r2SCAN+U run on Ca2CoZrO6 (space group P21/c, monoclinic) finished: vibrational entropy at 50 K = 7 J/(mol K), vibrational entropy at 100 K = 36 J/(mol K), vibrational entropy at 200 K = 115 J/(mol K), vibrational entropy at 298 K = 185 J/(mol K), vibrational entropy at 600 K = 337 J/(mol K), vibrational entropy at 1000 K = 459 J/(mol K)
PBEsol+DMFT run on MnRe3Ga4Si4 (space group I4mm, tetragonal) finished: Sommerfeld parameter γ = 1.15 mJ/(mol K²)
DFT (r2SCAN) run on HfMoB4 (space group P6/mmm) finished: lowest optical phonon frequency at Γ (imaginary shown as negative) = 145.6 cm⁻¹, orientation-averaged linear thermal expansion coefficient αL(300 K) = 7.201 ppm/°C, α⊥c(300 K) = 3.917 ppm/°C, linear expansion coefficient α∥c at 300 K = 13.77 ppm/°C, Gruneisen gamma at 300 K = 2.063, heat capacity Cp at 300 K = 101.70 J/(mol K)
PBEsol+DMFT run on TiTaSi (space group P4/nmm, tetragonal) finished: Sommerfeld parameter γ = 4.482 mJ/(mol K²)
PET-MAD, anharmonic (SCPH), at 300 K, on a structure that the potential relaxed and DFT didn't run on ScWC2 (space group R-3m, rhombohedral), temperature: 300 finished: mean atomic volume at 300 K by SCPH with a machine-learned force field (MLFF) = 11.26 A^3/atom, vibrational entropy at 300 K from SCPH with a machine-learning potential = 76.4 J/(mol K)
PBEsol+DMFT run on Ru2PdAl3 (space group Cmmm, orthorhombic) finished: Sommerfeld parameter γ = 2.964 mJ/(mol K²)
DFT (r2SCAN) run on PdCu4Au (space group P21/m, monoclinic) finished: E_above_hull = 38 meV/atom, atomization energy per atom = 3.91 eV/atom, density of states at the Fermi energy = 0.27 per eV per atom, bare electronic specific heat coefficient γ = 3.84 mJ/(mol K²), calculated density = 11.8 g/cc, heat of formation with spin-orbit effects included = -0.068 eV/atom
r2SCAN+U run on ZnV2O4 (space group I41/a, tetragonal) finished: vibrational entropy at 50 K = 4.2 J/(mol K), vibrational entropy at 100 K = 21.7 J/(mol K), vibrational entropy at 200 K = 70.0 J/(mol K), vibrational entropy at 298 K = 116.2 J/(mol K), vibrational entropy at 600 K = 219.8 J/(mol K), vibrational entropy at 1000 K = 305.2 J/(mol K)
PBEsol+DMFT run on Co3Ni4Pt (space group P2/m) finished: Sommerfeld parameter γ = 160.56 mJ/(mol K²)
PBEsol+DMFT at 600 K run on NiOsO4 (space group Cmmm, orthorhombic) finished: relative DMFT spectral weight of the magnetic ions at the poorer gap edge (taken as 0 for no gap or a gap set by a wide band) = 0.00 %, electronic heat capacity coefficient by DMFT = 20.88 mJ/(mol K²)
r2SCAN+rVV10 run on Y6SiTe3Se2 (space group C2/m, monoclinic) finished: E_above_hull = 0.0 meV/atom, atomization energy per atom = 5.35 eV/atom, density of states at the Fermi energy = 0.39 per eV per atom, bare electronic specific heat coefficient γ = 10.9 mJ/(mol K²), calculated density = 5.74 g/cc, heat of formation with spin-orbit effects included = -1.698 eV/atom
DFT (r2SCAN) run on BaMg4Zn (space group Pmma, orthorhombic) finished: E_above_hull = 19 meV/atom, atomization energy per atom = 1.83 eV/atom, density of states at the Fermi energy = 0.50 per eV per atom, bare electronic specific heat coefficient γ = 7.08 mJ/(mol K²), calculated density = 3.05 g/cc
DFT (r2SCAN) run on IrCuAl2 (space group Cmme, orthorhombic) finished: vibrational entropy at 50 K = 7.2 J/(mol K), vibrational entropy at 100 K = 29.6 J/(mol K), vibrational entropy at 200 K = 74.0 J/(mol K), vibrational entropy at 298 K = 107.6 J/(mol K), vibrational entropy at 600 K = 173.2 J/(mol K), vibrational entropy at 1000 K = 223.2 J/(mol K)
r2SCAN+rVV10 run on Sc4HfSb5 (space group Immm, orthorhombic) finished: E_above_hull = 19 meV/atom, atomization energy per atom = 4.77 eV/atom, density of states at the Fermi energy = 0.25 per eV per atom, bare electronic specific heat coefficient γ = 5.8 mJ/(mol K²), calculated density = 6.47 g/cc, heat of formation with spin-orbit effects included = -1.017 eV/atom
DFT (r2SCAN) run on Mg2Ag4ZnGa2 (space group C2/m, monoclinic) finished: E_above_hull = 43 meV/atom, atomization energy per atom = 2.53 eV/atom, density of states at the Fermi energy = 0.27 per eV per atom, bare electronic specific heat coefficient γ = 5.67 mJ/(mol K²), calculated density = 7.34 g/cc
DFT (r2SCAN) run on V2Co9Al (space group P4/mmm) finished: E_above_hull = 102 meV/atom, atomization energy per atom = 4.69 eV/atom, density of states at the Fermi energy = 0.86 per eV per atom, bare electronic specific heat coefficient γ = 24.5 mJ/(mol K²), calculated density = 8.29 g/cc